Calculated properties

Q: What does DFT-r2SCAN give for marcasite-type OsP2?
A: The heat capacity Cv at 50 K is 6.9 J/(mol K), the heat capacity Cv at 100 K is 24.6 J/(mol K), the heat capacity Cv at 200 K is 50.4 J/(mol K), the heat capacity Cv at 298 K is 61.5 J/(mol K), the heat capacity Cv at 600 K is 71.1 J/(mol K) and the heat capacity Cv at 1000 K is 73.5 J/(mol K).
In the lab, it shows a heat capacity of 71.14 J/(mol K) (orthorhombic, 298 K).

Task: estimate the r2SCAN+rVV10 result for ZnAl2Te2Se2 [P1].
Answer: heat capacity Cv at 50 K 60.2 J/(mol K), heat capacity Cv at 100 K 107.8 J/(mol K), heat capacity Cv at 200 K 148.4 J/(mol K), heat capacity Cv at 298 K 161.0 J/(mol K), heat capacity Cv at 600 K 170.8 J/(mol K) and heat capacity Cv at 1000 K 173.6 J/(mol K)

Q: What does DFT-r2SCAN give for Tl2Ti(IO3)6 [No. 148]?
A: The heat capacity Cv at 50 K is 162 J/(mol K), the heat capacity Cv at 100 K is 294 J/(mol K), the heat capacity Cv at 200 K is 448 J/(mol K), the heat capacity Cv at 298 K is 529 J/(mol K), the heat capacity Cv at 600 K is 626 J/(mol K) and the heat capacity Cv at 1000 K is 656 J/(mol K).

Q: What does DFT-r2SCAN give for NiCr2S4 [C2/m]?
A: The heat capacity Cv at 50 K is 22.4 J/(mol K), the heat capacity Cv at 100 K is 74.9 J/(mol K), the heat capacity Cv at 200 K is 134.4 J/(mol K), the heat capacity Cv at 298 K is 154.0 J/(mol K), the heat capacity Cv at 600 K is 169.4 J/(mol K) and the heat capacity Cv at 1000 K is 172.9 J/(mol K).